Calculations on MgHg2SSe2 (P3m1) with PET-OMat-S (machine-learned potential) yield a cell volume (Z = 1) of 134.8 Å³.
Calculations on tetragonal K2PbF4 (I4/mmm, tetragonal) with MACE-MPA-0 (machine-learned potential) yield a cell volume (14 atoms) of 328.0 Å³.
With HSE06+D3, we obtain for monoclinic SnS2 (P2_1/c, monoclinic) a cell volume (Z = 4) of 352.3 Å³ and a volume per atom of 29.36 Å³.
Calculations on bcc Co with GGA-PBE yield a cell volume (2 atoms) of 22.32 Å³.
With r²SCAN, we obtain for rhombohedral Nb2V3Fe (R-3m, rhombohedral) a cell volume (hexagonal axes) of 260.6 Å³, a number of formula units Z of 3 and a volume per atom of 14.48 Å³.
With GGA-PBEsol, we obtain for monoclinic Ge2SiN4 (Cc, monoclinic) a cell volume (28 atoms) of 299.7 Å³ and a volume per atom of 10.70 Å³.
Calculations on monoclinic CsTaS5 (P2_1, monoclinic) with r²SCAN+rVV10 yield a cell volume of 385.4 Å³ and a number of atoms in the cell of 14.
With BEEF-vdW, we obtain for tetragonal ordered Ta0.5Nb0.5Ru3 (P4/mmm, tetragonal) a cell volume (8 atoms) of 119.2 Å³.
Calculations on super-Cmcm InSb with GGA-PBEsol yield a cell volume of 648.8 Å³ and a number of atoms in the cell of 24.
Calculations on Ca2CuO2Cl2 (I4/mmm) with GGA-PBE yield a cell volume of 232.9 Å³, a number of atoms in the cell of 14 and a volume per atom of 16.64 Å³.
Calculations on orthorhombic CaY2H4O2 (Imm2, orthorhombic) with r²SCAN yield a cell volume of 226.4 Å³, a number of atoms in the cell of 18 and a volume per atom of 12.58 Å³.
Calculations on tetragonal LuNi2B2C (I4/mmm, tetragonal) with PET-OMat-S (machine-learned potential) yield a cell volume (12 atoms) of 126.3 Å³.
Calculations on trigonal TiSeTe (P-3m1, trigonal) with HSE06+D3(BJ) yield a cell volume (Z = 2) of 133.1 Å³ and a volume per atom of 22.18 Å³.
Calculations on rhombohedral Ag2Zn3Ga3 (R32, rhombohedral) with DFT-LDA yield a cell volume (hexagonal axes, Z = 3) of 364.0 Å³ and a volume per atom of 15.17 Å³.
With RPBE, we obtain for Mg2Al3InS8 (R-3m) a cell volume (hexagonal axes, 42 atoms) of 874.4 Å³.
With GGA-PBEsol, we obtain for orthorhombic BaSrH2N2 (Amm2, orthorhombic) a cell volume of 194.9 Å³ and a number of formula units Z of 2.
With DFT-LDA, we obtain for half-Heusler LiZnAs a cell volume (12 atoms) of 194.7 Å³ and a volume per atom of 16.23 Å³.
With GGA-PBEsol, we obtain for rhombohedral La2YB6 (R-3m, rhombohedral) a cell volume (hexagonal axes) of 349.1 Å³, a number of formula units Z of 3 and a volume per atom of 12.93 Å³.
Calculations on LiFeF6 (P312) with r²SCAN yield a cell volume of 87.31 Å³ and a number of formula units Z of 1.
Calculations on diamond cubic Si with r²SCAN yield a cell volume of 161.4 Å³ and a number of atoms in the cell of 8.
With GGA-PBEsol, we obtain for hexagonal Li4PdPt (P6/mmm, hexagonal) a cell volume of 79.92 Å³ and a number of formula units Z of 1.
With r²SCAN, we obtain for orthorhombic BiPS4 (Ibca, orthorhombic) a cell volume (96 atoms) of 2372 Å³.
Calculations on tetragonal LaMg2Ga2 (P4/mmm, tetragonal) with r²SCAN yield a cell volume of 115.3 Å³ and a number of atoms in the cell of 5.
Calculations on hexagonal Ti2PtAl3 (P6_3/mmc, hexagonal) with GGA-PBEsol yield a cell volume of 184.6 Å³ and a number of formula units Z of 2.
Calculations on cubic LiPtTe (F-43m, cubic) with r²SCAN+rVV10 yield a cell volume of 232.0 Å³ and a number of formula units Z of 4.
With r²SCAN, we obtain for hexagonal Ba3Sn3Si2O13 (P-62m, hexagonal) a cell volume (42 atoms) of 588.4 Å³.
With r²SCAN+U, we obtain for BaPu(BO3)2 (R-3) a cell volume (hexagonal axes, Z = 3) of 430.5 Å³ and a volume per atom of 14.35 Å³.
With r²SCAN, we obtain for tetragonal ThIr2B2C (I4/mmm, tetragonal) a cell volume of 155.4 Å³ and a number of atoms in the cell of 12.
Calculations on WSSe (R3m) with rev-vdW-DF2 yield a cell volume (hexagonal axes) of 173.2 Å³ and a number of formula units Z of 3.
With GGA-PBEsol, we obtain for tetragonal HfZrSi2O8 (I-4m2, tetragonal) a cell volume of 261.4 Å³ and a number of formula units Z of 2.
With rVV10, we obtain for rhombohedral Ge3Bi2S6 (R3m, rhombohedral) a cell volume (hexagonal axes, Z = 3) of 800.4 Å³.
Calculations on tetragonal Tl3BiTe4 (I4/mmm, tetragonal) with GGA-PBEsol yield a cell volume of 513.2 Å³ and a number of formula units Z of 2.